Formula	Symmetry	System	Theory	Remark	Result
monoclinic CaGa₂S₄ (calcium gallium sulfide)	P2₁/c	zinc atom occupying a gallium lattice site (Zn_Ga)	r2SCAN, against HSE06's band edges	-	defect's deepest level, from the nearer band edge 0.93 eV; defect's acceptor level, above the valence-band top 0.93 eV; defect's classical barrier to capture 1.28 eV; peak energy of the acceptor's emission 1.90 eV
chalcopyrite silver indium disulfide	-	titanium atom occupying a silver lattice site (Ti_Ag)	r2SCAN, against HSE06's band edges	-	defect's deepest level, from the nearer band edge 0.68 eV; peak of the defect's emission 0.50 eV; defect's classical barrier to capture 0.22 eV
monoclinic Zn(N₃)₂ (zinc diazide)	P2₁/c	carbon atom occupying a nitrogen lattice site (C_N)	r2SCAN+rVV10, against HSE06's band edges	-	defect's deepest level, from the nearer band edge 1.50 eV; defect's acceptor level, above the valence-band top 1.50 eV; defect's classical barrier to capture 2.45 eV; peak energy of the acceptor's emission 2.67 eV
NiAs-type magnesium telluride	-	fluorine atom occupying a tellurium lattice site (F_Te)	a hydrogen-like model (on r2SCAN+rVV10's band mass)	a hydrogen-like estimate	defect's deepest level, from the nearer band edge 0.01 eV; F's donor level below the conduction-band bottom 0.01 eV
cubic Rh1 Sb1 Te1	P2₁3	interstitial hydrogen atom (Hᵢ)	a hydrogen-like model (on r2SCAN+rVV10's band mass)	a hydrogen-like estimate	defect's deepest level, from the nearer band edge 0.03 eV; defect's donor level, below the conduction-band bottom 0.03 eV
Sb3AsTe6	P21/m	interstitial H	r2SCAN+rVV10, against HSE06's band edges	-	defect's deepest level, from the nearer band edge 0.04 eV; defect's donor level, below the conduction-band bottom 0.31 eV; defect's acceptor level, above the valence-band top 0.04 eV; formation energy of interstitial H⁺ at the valence-band top 1.26 eV